First-principles data

Formula & Symmetry & Functional & Volume [Å³/atom] \\
\hline
Rb$_{3}$BiPa$_{2}$O$_{9}$ & P$\bar{3}$m1 & r²SCAN & 16.2 \\